DFT results

With HSE06, we obtain for C7H13CoN6 [P21/m] a calculated electronic band gap of 6.03 eV.
With HSE06, we obtain for PdSi3As2 [P1] a calculated electronic band gap of 0.10 eV.
Calculations on C6H18AlCl3N2 [Pnma] (-1% uniaxial strain parallel to [100]) with B1WC yield a calculated electronic band gap of 7.31 eV.
Calculations on Rh2In2Sn [P-3m1] with vdW-DF yield a calculated electronic band gap of 0.00 eV.
Calculations on Sr4BiTe2Br [I4/mmm] with HSEsol yield a calculated electronic band gap of 1.49 eV.
With HSE06, we obtain for B2 WMo [Pm-3m] a calculated electronic band gap of 0.00 eV.
With GW (G₀W₀@PBE), we obtain for HfSn2SSe5 [P3m1] a calculated electronic band gap of 1.21 eV.
Calculations on LaScIn [P4/nmm] with r2SCAN yield a calculated electronic band gap of 0.00 eV.
With r2SCAN, we obtain for MgFeZn [Imma] a calculated electronic band gap of 0.00 eV.
With HSE06, we obtain for SrCa2Ga [P4/mmm] a calculated electronic band gap of 0.00 eV.
Calculations on RbK3As2O5 [Cm] with r2SCAN yield a calculated electronic band gap of 3.75 eV.
With HSE06, we obtain for Na2ThP2 [P-3m1] a calculated electronic band gap of 1.98 eV.
Calculations on KCdGeAs2 [P-1] with DD-r2SCANH with spin-orbit coupling yield a calculated electronic band gap of 1.51 eV.
With HSE06, we obtain for La5Nb2O12 [C2/m] a calculated electronic band gap of 1.85 eV.
Calculations on Ba4MgSb3O12 [Im-3m] with r2SCAN yield a calculated electronic band gap of 0.00 eV.
With LMBJ, we obtain for MgHg2Zn3S6 [Pmm2] (pressurized to 2 GPa) a calculated electronic band gap of 2.30 eV.